Simulation summary

PBEsol+DMFT run on hexagonal AuNiO₂ [P6₃/mmc], using the AuRhO₂ cell parameters finished: electronic heat capacity coefficient γ = 25.912 mJ/(mol K²)
PBEsol+DMFT run on rhombohedral Hf₂VS₆ [R3̄], -3% (0001) biaxial strain finished: electronic heat capacity coefficient γ = 30.861 mJ/(mol K²)
PBEsol+DMFT run on orthorhombic Ta₄Co₃Ir₃Al₆ [Fmm2] finished: electronic heat capacity coefficient γ = 49.50 mJ/(mol K²)
PBEsol+DMFT run on orthorhombic Sr₂OsRuFe₂Si₄ [C222] (remark: not the ground state) finished: electronic heat capacity coefficient γ = 57.53 mJ/(mol K²)
PBEsol+DMFT run on cubic Mn₃Pt [Pm3̄m] finished: electronic heat capacity coefficient γ = 54.04 mJ/(mol K²)
PBEsol+DMFT run on ScTiFeRe3 [R3m] finished: electronic heat capacity coefficient γ = 33.828 mJ/(mol K²)
PBEsol+DMFT run on tetragonal Y₃Ru₂Ni [P4/mmm], +1% (110) biaxial strain finished: electronic heat capacity coefficient γ = 6.336 mJ/(mol K²)
PBEsol+DMFT run on monoclinic Rh₂Pt₅ [C2/m] finished: electronic heat capacity coefficient γ = 39.816 mJ/(mol K²)
PBEsol+DMFT run on hexagonal La₃Rh₂NiSn₃ [P6̄2m], (101̄0) face, 6.5 Å thick finished: electronic heat capacity coefficient γ = 15.687 mJ/(mol K²)
PBEsol+DMFT run on tetragonal CaRu₄Ge₆ [I4̄2m], (001) face, 9.1 Å thick finished: electronic heat capacity coefficient γ = 13.82 mJ/(mol K²)
PBEsol+DMFT run on full-Heusler ScCo₂Sn, under 20 GPa pressure finished: electronic heat capacity coefficient γ = 26.764 mJ/(mol K²)
PBEsol+DMFT run on orthorhombic VS [Pnma], +1% (001) biaxial strain finished: electronic heat capacity coefficient γ = 7.100 mJ/(mol K²)
PBEsol+DMFT run on tetragonal NbAlCo₂ [I4̄m2] finished: electronic heat capacity coefficient γ = 13.496 mJ/(mol K²)
PBEsol+DMFT run on tetragonal RuCoCuAl [P4mm], shear strain of +6.75% between the [001] and [110] directions finished: electronic heat capacity coefficient γ = 19.332 mJ/(mol K²)
PBEsol+DMFT run on TiO [P-62m], -0.75% biaxial strain in the (0001) plane finished: electronic heat capacity coefficient γ = 0.470 mJ/(mol K²)
PBEsol+DMFT run on rhombohedral ScHf₂Fe₉ [R3̄m], +4.5% (0001) biaxial strain finished: electronic heat capacity coefficient γ = 185.2 mJ/(mol K²)
PBEsol+DMFT run on hexagonal TiVIr₆ [P6̄m2], under 20 GPa pressure finished: electronic heat capacity coefficient γ = 9.976 mJ/(mol K²)
PBEsol+DMFT run on ZrTiVN3 [P3m1], -4.5% biaxial strain in the (11-20) plane finished: electronic heat capacity coefficient γ = 14.550 mJ/(mol K²)
PBEsol+DMFT run on tetragonal ErFe₂Si₂ [I4/mmm], -2% (001) biaxial strain finished: electronic heat capacity coefficient γ = 18.305 mJ/(mol K²)
PBEsol+DMFT run on hexagonal NiAg₃ [P6₃/mmc] finished: electronic heat capacity coefficient γ = 10.224 mJ/(mol K²)
PBEsol+DMFT run on tetragonal HfW₂VC₄ [P4/mmm], using the HfTa₂VC₄ cell parameters finished: electronic heat capacity coefficient γ = 11.232 mJ/(mol K²)
PBEsol+DMFT run on cubic In₄Pd₄BiSb₃ [P4̄3m] finished: electronic heat capacity coefficient γ = 7.33 mJ/(mol K²)
PBEsol+DMFT run on trigonal NiPtSn₂ [P3̄m1] finished: electronic heat capacity coefficient γ = 4.548 mJ/(mol K²)
PBEsol+DMFT run on tetragonal La₂NiZnC [P4/mmm] finished: electronic heat capacity coefficient γ = 9.225 mJ/(mol K²)